DFT results

Electrons in Y3Mg2Sb3O14 (R-3m) was studied in r²SCAN+SOC, where its S at carrier concentration 1e+18 cm⁻³ and T = 300 K equals -381 uV/K, its S at carrier concentration 1e+19 cm⁻³ and T = 300 K equals -192 uV/K and its S at carrier concentration 1e+20 cm⁻³ and T = 300 K equals -59 uV/K.

Within r²SCAN+SOC, Sr2CaSnS4 (P2/m) is found to have a r2SCAN-calculated gap including spin-orbit effects of 1.99 eV.

Within vdW-DF2, rock-salt strontium selenide (Fm-3m, No. 225) is found to have a shear modulus of a randomly oriented polycrystal of 26.7 GPa, an isotropic Young's modulus of 65.4 GPa, a ν_iso of 0.225, a second-order elastic constant C11 of 89.5 GPa, a second-order elastic constant C12 of 14.6 GPa and a second-order elastic constant C13 of 14.6 GPa.

Within SevenNet-0 (machine-learned potential), VNi5 (F-43m, No. 216) is found to have a minimum optical phonon frequency ω_min at the Γ point (imaginary modes negative) of -90.32 cm-1.

wurtzite zinc sulfide (P63mc, No. 186) was studied in PBEsol, with HSE06's band energies, where its percentage of n-type resistivity due to acoustic-phonon scattering, rounded to the nearest 5% equals 0.00 %, its electron transport lifetime τtr equals 52 fs, its mobility of electrons along the most favourable axis, calculated with full matrix elements equals 460 cm2/V·s, its absolute value of the Seebeck coefficient S at n = 10¹⁸ cm⁻³ (n-type, same model) equals 240 uV/K, its n-type density-of-states effective mass from HSE06 bands equals 0.20 mₑ and its basal-plane electron mobility (tetragonal, trigonal or hexagonal crystal) equals 430 cm2/V·s.

Within r2SCAN meta-GGA, the CoGeS(001) surface (P21/c, No. 14) (outermost layer Ge, subsurface S, from the bulk band edges) is found to have a surface electron affinity of 4.65 eV.

Within r2SCAN meta-GGA, CdZnSnSe4 (I-4) (-1% biaxial strain in the (001) plane) is found to have a volume per atom of 27.2 Å³/atom.

Within r²SCAN+SOC, Tutton salt Rb2Zn(SO4)2·6H2O is found to have a VB spin splitting of 0.00 meV, a linear spin-splitting coefficient for holes of 0.00 eV Å, a spin splitting ΔCB of 0.00 meV and a conduction-band spin-splitting coefficient α of 0.00 eV Å.